Simulation summary

r²SCAN+U gives CuGaCrO4 [C2221] an energy above hull of 13 meV/atom and a density of 5.79 g/cm³.
r²SCAN+rVV10 gives HgAlTeI [P3m1] an energy above hull of 82 meV/atom, a cohesive energy of 2.52 eV/atom, a density of 5.65 g/cm³ and a formation energy with spin-orbit coupling of -0.372 eV/atom.
r²SCAN+rVV10 predicts that C16H9ClO4 [P-1] has an energy above hull of 265 meV/atom, a cohesive energy of 5.46 eV/atom and a density of 1.64 g/cm³.
r2SCAN meta-GGA predicts that Ba3Pu2O7 [I4/mmm] has an energy above hull of 29 meV/atom, a cohesive energy of 5.93 eV/atom, a density of 7.83 g/cm³ and a formation energy with spin-orbit coupling of -3.242 eV/atom.
r²SCAN+rVV10 predicts that Dy5C2Br9 [P21/c] (remark: 4f levels left out) has an energy above hull of 0.0 meV/atom and a density of 5.79 g/cm³.
r²SCAN+rVV10 predicts that Tl3GdBr6 [P21/c] has an energy above hull of 35 meV/atom, a cohesive energy of 3.44 eV/atom, a density of 5.97 g/cm³ and a formation energy with spin-orbit coupling of -1.364 eV/atom.
r²SCAN+rVV10 gives PbIn2NpCl8 [P2/m] an energy above hull of 145 meV/atom, a cohesive energy of 3.55 eV/atom, a density of 4.25 g/cm³ and a formation energy with spin-orbit coupling of -1.533 eV/atom.
r²SCAN+U predicts that Rb2Zn3PuF12 [C2/m] has an energy above hull of 61 meV/atom and a density of 5.21 g/cm³.
r²SCAN+rVV10 predicts that ordered W0.25Mo0.75Se0.5S1.5 [P-6m2] has an energy above hull of 26 meV/atom, a cohesive energy of 5.08 eV/atom, a density of 6.09 g/cm³ and a formation energy with spin-orbit coupling of -0.881 eV/atom.
r²SCAN+rVV10 gives C12H13NO5 [P21] an energy above hull of 259 meV/atom, a cohesive energy of 4.88 eV/atom and a density of 1.52 g/cm³.
r²SCAN+rVV10 predicts that In5GaBr6 [C2/m] has an energy above hull of 87 meV/atom, a cohesive energy of 2.74 eV/atom and a density of 4.84 g/cm³.
r²SCAN+rVV10 gives RbMnAs [P4/nmm] an energy above hull of 0.0 meV/atom, a cohesive energy of 3.11 eV/atom and a density of 4.58 g/cm³.
r2SCAN meta-GGA gives Rb2NaPdF6 [I4/mmm] an energy above hull of 0.0 meV/atom, a cohesive energy of 3.69 eV/atom and a density of 4.40 g/cm³. As measured, Rb2NaPdF6 (I4/mmm) has a density of 4.33 g/cm³ (tetragonal, 298 K).
r²SCAN+U predicts that NaTl2UCl6 [C2/m] has an energy above hull of 38 meV/atom and a density of 4.77 g/cm³.
r2SCAN meta-GGA predicts that LiSbS2 [R-3] has an energy above hull of 16 meV/atom, a cohesive energy of 3.28 eV/atom, a density of 3.60 g/cm³ and a formation energy with spin-orbit coupling of -0.766 eV/atom.
r2SCAN meta-GGA gives Fr2Zn5(HPO4)6·4H2O [P-1] an energy above hull of 0.0 meV/atom, a density of 3.49 g/cm³ and a formation energy with spin-orbit coupling of -1.805 eV/atom.
r²SCAN+rVV10 predicts that YS2Br2 [P-1] has an energy above hull of 57 meV/atom, a cohesive energy of 4.18 eV/atom and a density of 3.33 g/cm³.
r2SCAN meta-GGA gives CsKZnSn [P21/m] an energy above hull of 0.0 meV/atom, a cohesive energy of 1.82 eV/atom, a density of 3.77 g/cm³ and a formation energy with spin-orbit coupling of -0.259 eV/atom.
r²SCAN+rVV10 gives Rb2Ag2ThTe4 [C2/m] an energy above hull of 0.0 meV/atom, a cohesive energy of 3.76 eV/atom, a density of 6.16 g/cm³ and a formation energy with spin-orbit coupling of -1.051 eV/atom.
r²SCAN+U gives ZnMo2O4 [Fd-3m] an energy above hull of 0.0 meV/atom and a density of 6.34 g/cm³.
r²SCAN+rVV10 predicts that Na3YbAt6 [C2] (remark: One compound that might be among its lowest competing phases, Yb6At13 (structure by analogy, space group P-1, with 38 atoms in its primitive cell), went uncalculated, so the energy above the hull may be too low) has an energy above hull of 25 meV/atom.
r²SCAN+rVV10 predicts that KTaH2Cl8 [P-1] has an energy above hull of 20 meV/atom, a cohesive energy of 3.47 eV/atom, a density of 2.79 g/cm³ and a formation energy with spin-orbit coupling of -1.433 eV/atom.
r²SCAN+rVV10 predicts that Cs2Na2CeS4 [C2/m] has an energy above hull of 35 meV/atom, a cohesive energy of 3.89 eV/atom and a density of 3.72 g/cm³.
r²SCAN+rVV10 predicts that C13H12O2S2 [P-1] has an energy above hull of 237 meV/atom, a cohesive energy of 4.90 eV/atom and a density of 1.50 g/cm³.
r²SCAN+U gives TbNi(SO4)(OH)3 [Pnma] (remark: 4f levels left out) an energy above hull of 0.0 meV/atom, a density of 4.65 g/cm³ and a net moment without 4f moments of 0.00 μB per formula unit.
r2SCAN meta-GGA predicts that HfF4 [I41/amd] has an energy above hull of 49 meV/atom, a cohesive energy of 6.00 eV/atom, a density of 7.10 g/cm³ and a formation energy with spin-orbit coupling of -4.023 eV/atom. Measurements on HfF4 (C2/c) find a cohesive energy of 5.97 eV per atom (heats of formation). Measurements on HfF4 (monoclinic, C2/c) find a density of 7.1 g/cm³ (298 K) and a formation enthalpy of -461.4 kcal/mol (298 K).
r²SCAN+rVV10 predicts that C3H9HgI3S [P21/c] has an energy above hull of 0.0 meV/atom, a cohesive energy of 3.31 eV/atom, a density of 3.80 g/cm³ and a formation energy with spin-orbit coupling of -0.228 eV/atom.
r2SCAN meta-GGA predicts that MgPtTeO6 [P42nm] has an energy above hull of 0.0 meV/atom, a cohesive energy of 4.37 eV/atom, a density of 7.52 g/cm³ and a formation energy with spin-orbit coupling of -1.405 eV/atom.
r²SCAN+rVV10 predicts that Tl2S3 [Cmc21] has an energy above hull of 14 meV/atom, a cohesive energy of 3.04 eV/atom, a density of 6.44 g/cm³ and a formation energy with spin-orbit coupling of -0.196 eV/atom.
r²SCAN+U predicts that Na2SrNpF8 [I-4m2] has an energy above hull of 0.0 meV/atom and a density of 5.04 g/cm³.
r²SCAN+U+rVV10 gives RbPbMn2Cl8 [P-3] an energy above hull of 123 meV/atom, a density of 3.37 g/cm³ and a formation energy with spin-orbit coupling of -1.441 eV/atom.
r2SCAN meta-GGA predicts that LiBaUN3 [P21/m] has an energy above hull of 61 meV/atom, a cohesive energy of 5.16 eV/atom, a density of 7.35 g/cm³ and a formation energy with spin-orbit coupling of -1.277 eV/atom.